Calculated properties

* SnSi2Ge (Fmm2): GGA-PBEsol volume of the unit cell 404.4 Å³, number of formula units Z 4
* chalcopyrite CdGeAs2: r2SCAN+rVV10 unit cell volume 398.7 Å³, number of formula units Z 4, volume per atom 24.92 Å³
* h-BN (P63/mmc): LDA unit cell volume 34.18 Å³, number of atoms in the cell 4
* Au8Al (I4/mmm): r²SCAN cell volume 310.0 Å³, number of formula units Z 2
* Ag5Sn2Se7 (C2): r2SCAN+rVV10 cell volume (28 atoms) 753.2 Å³
* antiperovskite Co3SnC (Pm-3m): GGA-PBEsol cell volume V (5 atoms) 54.45 Å³, volume per atom 10.89 Å³
* NH4Be2(BO3)F2 (R3): r2SCAN+rVV10 cell volume (hexagonal axes, 39 atoms) 321.8 Å³
* rorisite (CaFCl) (P4/nmm): PET-OMat-S (machine-learned potential) unit cell volume (Z = 2) 106.0 Å³